| compound | space group | theory | result |
|---|---|---|---|
| Ca2Pt3Ge5 | Cmc21, No. 36 | r²SCAN | cell volume V (40 atoms) 732.8 Å³ |
| LaAu4Sn3 | P4/mmm, No. 123 | PET-OMat-S (machine-learned potential) | volume of the unit cell 196.4 Å³; number of formula units Z 1 |